Simulation summary

Task: estimate the TM result for Sn4PbSiN2 [P2/m].
Answer: volume of the conventional unit cell (8 atoms) 153.7 Å³